{"compound": "Nb2CN", "space_group": "Pmmn", "method": "PBEsol", "volume of the conventional unit cell (Z = 2) [Å³]": 86.24}
{"compound": "MgCd6Se6Te", "space_group": "R3m", "method": "PBEsol", "volume of the conventional unit cell (hexagonal axes) [Å³]": 1207, "number of formula units Z": 3, "volume per atom [Å³]": 28.74}
{"compound": "matlockite-type BaFBr", "space_group": "P4/nmm", "method": "PET-OMAD-S+D3(BJ) (machine-learned potential)", "volume of the conventional unit cell (6 atoms) [Å³]": 142.5}
{"compound": "Na4RbI5", "space_group": "C2/m", "method": "PET-OMAD-S (machine-learned potential)", "volume of the conventional unit cell [Å³]": 716.7, "number of atoms in the cell": 20}
{"compound": "InZn2La", "space_group": "Pmma", "method": "PET-OMat-S (machine-learned potential)", "volume of the conventional unit cell [Å³]": 182.1, "number of formula units Z": 2}
{"compound": "MoW7Te16", "space_group": "P-6m2", "method": "HSE06", "volume of the conventional unit cell (24 atoms) [Å³]": 651.4}
{"compound": "Lu2AsTe", "space_group": "R3m", "method": "SevenNet-0 (machine-learned potential)", "volume of the conventional unit cell (hexagonal axes, Z = 3) [Å³]": 307.9}
{"compound": "Ga2Te5", "space_group": "Cmc21", "method": "optB88-vdW", "volume of the conventional unit cell (Z = 4) [Å³]": 952.8}